Calculated properties

PBE run on Hf₄ZrC₄O (R3m) finished: cell volume (hexagonal axes) = 376.9 Å³, number of atoms in the cell = 30
r2SCAN run on CdSe (R3m) finished: cell volume (hexagonal axes) = 865.8 Å³, number of formula units Z = 15
vdW-DF-cx run on YTeBr (P4/nmm) finished: cell volume (6 atoms) = 160.8 Å³
PET-OMat-S (machine-learned potential) run on InGa₅P₃SbAs₂ (Pm) finished: cell volume = 290.0 Å³, number of atoms in the cell = 12, volume per atom = 24.17 Å³
PET-OMAD-S (machine-learned potential) run on MgZn₂S₃ (Imm2) finished: cell volume (Z = 2) = 243.5 Å³
PET-OMAD-S (machine-learned potential) run on ordered Hg₀.₄Zn₀.₆S₀.₆Te₀.₄ (R3m) finished: cell volume (hexagonal axes) = 746.0 Å³, number of atoms in the cell = 30
MACE-MPA-0 (machine-learned potential) run on H2CdO2 (Cm) finished: cell volume = 209.9 Å³, number of atoms in the cell = 20
r2SCAN run on B2 thorium monoarsenide finished: cell volume = 48.96 Å³, number of atoms in the cell = 2, volume per atom = 24.48 Å³
PBEsol run on Gd2CN2O2 (P-3m1) finished: cell volume (7 atoms) = 99.70 Å³, volume per atom = 14.24 Å³
r2SCAN+rVV10 run on BaAlGe (P6̄m2) finished: cell volume (Z = 1) = 84.33 Å³
r2SCAN+rVV10 run on NaLiBe2N2 (C2221) finished: cell volume = 250.6 Å³, number of atoms in the cell = 24, volume per atom = 10.44 Å³
rev-vdW-DF2 run on ordered Sn₀.₂₅Si₀.₇₅O₂ (C2/m) finished: cell volume = 214.8 Å³, number of atoms in the cell = 24
r2SCAN+U run on Fe₁₁O₁₆ (P1) finished: cell volume (27 atoms) = 302.9 Å³, volume per atom = 11.22 Å³
PBEsol run on 6H-carborundum finished: cell volume = 124.0 Å³, number of formula units Z = 6
r2SCAN run on GaAlN₂ (P3m1) finished: cell volume = 44.34 Å³, number of formula units Z = 1
PET-OMAD-S (machine-learned potential) run on Zr₆RuPt₂Si₆ (Immm) finished: cell volume = 496.7 Å³, number of formula units Z = 2
PET-OMat-S (machine-learned potential) run on Au₄MnNiGe₂S₈ (Amm2) finished: cell volume (32 atoms) = 679.8 Å³, volume per atom = 21.24 Å³
HSE06 run on K₂SrOsO₆ (Fm3̄m) finished: cell volume = 632.4 Å³, number of atoms in the cell = 40
HSE06 run on YGaCO (R3̄m) finished: cell volume (hexagonal axes) = 326.1 Å³, number of atoms in the cell = 24
PBEsol run on CdMnTe₂ (P3m1) (remark: not the ground state) finished: cell volume = 132.5 Å³, number of atoms in the cell = 4, volume per atom = 33.12 Å³
PET-MAD-S 1.6 (machine-learned potential) run on TaNbTi₂C₃ (R3m) finished: cell volume (hexagonal axes, Z = 3) = 251.6 Å³
PBE0 run on RbTlEr₄Ta₂W₄O₂₄ (P1̄) finished: cell volume = 731.2 Å³, number of atoms in the cell = 36, volume per atom = 20.31 Å³
PET-OMat-S (machine-learned potential) run on Ir₃Rh (C2/m) finished: cell volume = 115.0 Å³, number of formula units Z = 2
PET-OMAD-S (machine-learned potential) run on ScCuSi (P6̄2m) finished: cell volume = 135.7 Å³, number of atoms in the cell = 9